When Li$_2$ZnSe$_2$ (space group R3m, no. 160) is calculated with r2SCAN, the computed E$_g$ (direct) is 2.27 eV.
We ran r2SCAN+rVV10 on NaAgHgO$_2$ (space group Cmcm, no. 63) and found that its cell volume per atom is 15.1 Å3/atom.
We ran r2SCAN on YCu$_3$Ga$_2$ (space group Cmmm, no. 65) and found that its r2SCAN resistivity of a square wire of width 8 nm at 300 K is 21.0 uOhm cm.
When a nanosheet of ordered Sb$_2$S$_{1.5}$Te$_{1.5}$ is calculated with PBE+D3(BJ) (remark: doubtful), the electron affinity (EA) is 5.01 eV.
When Zn(OH)$_2$·3H$_2$O (space group Cc, no. 9) is calculated with r2SCAN+rVV10, the crystal density is 2.53 g cm⁻³, the E$_{hull}$ (compound itself excluded from the hull) is 17 meV/atom and the crystal binding energy relative to isolated atoms is 3.61 eV atom⁻¹.
When LiTlRe2O8 (space group P-3) is calculated with r2SCAN+rVV10, the crystal density is 6.27 g cm⁻³, the E$_{hull}$ (compound itself excluded from the hull) is 18 meV/atom and the crystal binding energy relative to isolated atoms is 5.37 eV atom⁻¹.
When TlGe$_2$IBr$_4$ (space group I4/mcm, no. 140) is calculated with r2SCAN+rVV10, the net spin moment is 0.00 μ_B/atom.
We ran r2SCAN on Ca$_2$Pd$_2$Zn (space group Immm, no. 71) and found that its crystal density is 5.61 g cm⁻³, its E$_{hull}$ (compound itself excluded from the hull) is -26 meV/atom, its crystal binding energy relative to isolated atoms is 3.47 eV atom⁻¹ and its density of states at the Fermi level is 0.40 per eV per atom.
We ran PET-OMAD-S (machine-learned potential) on CaTl$_3$ (space group Pm$\bar{3}$m, no. 221) and found that its aggregate compressional wave velocity V$_P$ is 2.403 km/s, its polycrystalline shear wave velocity is 1.250 km/s and its Θ$_D$ (elastic) is 138.9 K.
We ran PBEsol on delta-niobium dihydride (-1.2% uniaxial deformation along [001]) and found that its lowest q = 0 optical phonon frequency ν$_{opt}$ (minus sign if imaginary) is 1118 cm-1, its ρ$_{ab}$ (phonon-limited, 300 K) is 11.00 uOhm cm, its phonon contribution to the c-axis resistivity at 300 K is 12.08 uOhm cm, its λ is 0.398 and its mean free path of electrons at 300 K is 7.563 nm.
We ran PBEsol on calcite (calcium carbonate) (under an applied pressure of 5 GPa) and found that its lowest q = 0 optical phonon frequency ν$_{opt}$ (minus sign if imaginary) is 57.90 cm-1.
When cubic Laves phase YCo2 (space group Fd-3m) (compare: mixture) is calculated with RPBE against the same mixture, the RPBE energy relative to the mixture of competing phases is 11 meV/atom.
We ran DD-r2SCANH with spin-orbit coupling on molybdenum ditelluride (space group R3m, no. 160) and found that its smallest vertical gap relative to the band gap E$_g$, both from DD-r2SCANH is 0.55 eV.
When In$_2$GaN$_3$ (space group P$\bar{3}$m1, no. 164) (+2% biaxial strain parallel to (0001)) is calculated with MACE-MPA-0 (machine-learned potential), the cell volume per atom is 12.2 Å3/atom.
When K$_3$NiSbO$_5$ (space group C2/m, no. 12) is calculated with r2SCAN, the ΔH$_f$ is -1.53 eV atom⁻¹.
When La$_2$Pt$_2$I (space group P$\bar{6}$m2, no. 187) is calculated with r2SCANh, the ΔH$_f$ is -1.29 eV atom⁻¹.
We ran PBEsol on HgAl$_2$S$_4$ (space group I$\bar{4}$, no. 82) and found that its stiffness matrix element C33 is 59.72 GPa, its stiffness matrix element C44 is 32.58 GPa, its ν$_{VRH}$ is 0.268, its aggregate compressional wave velocity V$_P$ is 4.155 km/s, its polycrystalline shear wave velocity is 2.341 km/s and its Θ$_D$ (elastic) is 276.2 K.
We ran r2SCAN on BaAlGeH (space group P3m1) (-1% biaxial strain in the (0001) plane) and found that its computed direct band gap is 1.482 eV.
When cobalt aluminide (space group Pm$\bar{3}$m, no. 221) (constrained to the IrAl lattice) is calculated with PBE (remark: without LO-TO splitting), the highest Γ-point phonon frequency is 247 cm-1.
We ran r2SCAN on Sr$_2$Ir$_3$Ga (space group P6$_3$/mmc, no. 194) and found that its crystal density is 11.83 g cm⁻³, its crystal binding energy relative to isolated atoms is 5.01 eV atom⁻¹ and its density of states at the Fermi level is 0.55 per eV per atom.
When cesium tetrafluorobromate (space group I4/mcm, no. 140) is calculated with HSE06, the net spin moment is 0.00 μ_B/atom.
We ran r2SCAN+rVV10 on CsRbSnO$_2$ (space group P2$_1$/m, no. 11) and found that its cell volume per atom is 25.8 Å3/atom.
When Rb$_3$SbO$_2$Cl$_4$ (space group P4/mbm, no. 127) (start: HSE06) is calculated with derived from G0W0 from HSE06, the ΔE$_g$ (G₀W₀ − HSE06) is 0.86 eV.
When Pd4PtHgSe (space group P4/mmm) is calculated with r2SCAN, the ΔH$_f$ is -0.20 eV atom⁻¹.